[r2SCAN+rVV10] lanthanum yttrium telluride LaYTe3 (space group Pnma): mean La Bader volume = 22.9 Å³, mean Y Bader volume = 16.7 Å³, mean Te Bader volume = 40.6 Å³
[r2SCAN] Ba2Pd2Si (space group Fdd2): average volume per atom = 25.9 Å3/atom
[r2SCAN] Ga2IrO6 (space group Pnnm): energy above the convex hull = 118 meV atom⁻¹, E_coh = 4.68 eV atom⁻¹, density = 7.36 g cm⁻³, ΔEf with SOC = -1.380 eV atom⁻¹
[r2SCAN+rVV10] C12H10FN3O (space group P21): b-axis hole effective mass = 2.4 m_0, m* of holes at 4° from the c-axis = 7.9 m_0, effective hole mass along a direction tilted 4° from the normal to the b–c plane = 16 m_0
[TM] MgZnS2 (space group Pmn21), Cd substituting for Zn, 1 in 16 (remark: doubtful: it includes the strain energy of another functional's geometry): substitution energy E_sub = 0.34 eV
[HSE06] strontium gallium oxide Sr3Ga4O9 (space group P-1), antisite Sr on the Ga sublattice, Wyckoff site 2i, x = 0.25, y = 0.75, z = 0.44: zero-phonon energy for electron capture at a centre of charge 0 = 2.71 eV, relaxation energy for electron capture in charge state 0 = 1.33 eV, mean phonon energy Eph for capture of an electron by the 0 charge state = 46 meV, lower bound on the Huang–Rhys factor S for electron capture in charge state 0 = 28.9, classical ΔEb for nonradiative electron capture at charge 0 = 0.36 eV, luminescence band maximum for radiative capture of an electron by the defect with charge 0 = 1.38 eV
[PET-MAD-S 1.6+D3(BJ) (machine-learned potential)] cesium sodium scandium hydride Cs2NaScH6 (space group Fm-3m): lowest zone-center optical phonon frequency (negative if imaginary) = 87.11 cm-1
[r2SCAN+rVV10] CrTeS (space group R-3m): overall nucleus-to-nucleus thickness of the 2D sheet = 3.14 Å, single-layer strain on separation from the parent crystal = -0.4 %, interlayer distance in the bulk crystal = 6.40 Å, minimum interatomic separation between neighbouring layers = 3.49 Å